Computed values

r²SCAN run on Ti3Ta2Fe10Sn5 (I4/mmm) finished: cell volume V (40 atoms) = 580.8 Å³, volume per atom = 14.52 Å³
r²SCAN run on SrLa2Cu6 (P6/mmm) finished: cell volume V = 189.5 Å³, number of atoms in the cell = 9
r²SCAN run on Ti5V2 (R-3m) finished: cell volume V (hexagonal axes, 21 atoms) = 340.7 Å³, volume per atom = 16.22 Å³
PBEsol run on HgZn4S4Se (R3m) finished: cell volume V (hexagonal axes) = 630.7 Å³, number of formula units Z = 3, volume per atom = 21.02 Å³
r²SCAN run on MoNiP (P4/nmm) finished: cell volume V (Z = 2) = 73.80 Å³
r2SCAN+SOC run on Ta3TiV2C6 (P3m1) finished: cell volume V (Z = 1) = 122.9 Å³, volume per atom = 10.24 Å³
r²SCAN run on Na4WO5 (P-1) finished: cell volume V (20 atoms) = 237.4 Å³, volume per atom = 11.87 Å³
r²SCAN run on TaWC2 (P3m1) finished: cell volume V (4 atoms) = 53.40 Å³
rev-vdW-DF2 run on ZnSnO2 (P4/nmm) finished: cell volume V (Z = 2) = 136.7 Å³
LDA run on delta-Al3Ni2 finished: cell volume V (5 atoms) = 65.55 Å³
PBE run on WMo4As3P2 (Cm) finished: cell volume V = 313.2 Å³, number of formula units Z = 2
r2SCAN+rVV10 run on RbNa3Pt2C4 (Pm) finished: cell volume V = 200.9 Å³, number of formula units Z = 1
r2SCAN+rVV10 run on BeThN2 (R-3m) finished: cell volume V (hexagonal axes, Z = 3) = 196.0 Å³
BEEF-vdW run on Heusler Pd2HfAl (Fm-3m) finished: cell volume V (16 atoms) = 268.3 Å³
rVV10 run on GeBiSbSe4 (R3m) finished: cell volume V (hexagonal axes, Z = 3) = 583.9 Å³
PBEsol run on Sr2NiPt3SiGe3 (P-4m2) finished: cell volume V (Z = 1) = 185.1 Å³
PBEsol run on Y2Pt3CuAl2 (P3m1) finished: cell volume V = 144.1 Å³, number of formula units Z = 1
r²SCAN run on Mg2ZrRh2 (I4/mmm) finished: cell volume V (Z = 2) = 172.9 Å³
PET-OMAD-S+D3(BJ) (machine-learned potential) run on Ga2AlSb3 (I-4m2) finished: cell volume V (12 atoms) = 332.8 Å³
r²SCAN run on GePb3C3Sn (Pmm2) finished: cell volume V = 165.7 Å³, number of atoms in the cell = 8, volume per atom = 20.71 Å³
r²SCAN run on MoTc2C2 (P6_3/mmc) finished: cell volume V = 109.2 Å³, number of atoms in the cell = 10
optB88-vdW run on HfSb2 (P4/nmm) finished: cell volume V = 148.0 Å³, number of atoms in the cell = 6
WC run on Be3Y2As4 (P-6m2) finished: cell volume V = 190.9 Å³, number of atoms in the cell = 9
LDA run on SnGeSi6 (Pm) finished: cell volume V (8 atoms) = 169.9 Å³